r²SCAN run on BaIn2Ga2 (I4/mmm, tetragonal) finished: unit-cell volume (10 atoms) = 259.2 Å³, volume per atom = 25.92 Å³
GGA-PBEsol run on GaPO4 (I-4) finished: unit-cell volume (12 atoms) = 179.5 Å³
GGA-PBE run on Ni3Sn3Sb (Cm) finished: unit-cell volume (14 atoms) = 258.4 Å³, volume per atom = 18.45 Å³
GGA-PBEsol run on SrRu2ZrO6 (Fm-3m, cubic) finished: unit-cell volume (Z = 4) = 463.3 Å³, volume per atom = 11.58 Å³
r²SCAN run on InHI (Immm, orthorhombic) (remark: doubtful: it relaxed to a cell whose proportions differ from the given one's by over 8%) finished: unit-cell volume = 406.2 Å³, number of formula units Z = 4, volume per atom = 33.85 Å³
PET-OMAD-S (machine-learned potential) run on CuAl (Cmme, orthorhombic) finished: unit-cell volume (Z = 8) = 210.6 Å³
r²SCAN+rVV10 run on KOsOBr4 (C2/m, monoclinic) finished: unit-cell volume (14 atoms) = 353.8 Å³, volume per atom = 25.27 Å³
r²SCAN run on CuFeO3 (Imm2, orthorhombic) finished: unit-cell volume (Z = 8) = 438.8 Å³
GGA-PBEsol run on Pd3Ir3GeSi2 (P-6) finished: unit-cell volume (9 atoms) = 127.9 Å³
r²SCAN run on BaRh2Si2 (P21/c) finished: unit-cell volume = 408.8 Å³, number of atoms in the cell = 20
r²SCAN run on ScZn2 (P6/mmm) finished: unit-cell volume (Z = 1) = 51.30 Å³
r²SCAN+rVV10 run on Bi (P63mc) finished: unit-cell volume = 148.3 Å³, number of atoms in the cell = 4
AM05 run on In5P4As (Cm, monoclinic) finished: unit-cell volume = 530.1 Å³, number of formula units Z = 2
r²SCAN run on SrCu3Si4O12 (Im-3, cubic) finished: unit-cell volume (Z = 2) = 342.2 Å³, volume per atom = 8.556 Å³
DFT-LDA run on Al4PSb3 (R3m, rhombohedral) finished: unit-cell volume (hexagonal axes) = 627.9 Å³, number of formula units Z = 3, volume per atom = 26.16 Å³
r²SCAN run on MAB phase Mo2AlB2 finished: unit-cell volume = 110.5 Å³, number of atoms in the cell = 10, volume per atom = 11.05 Å³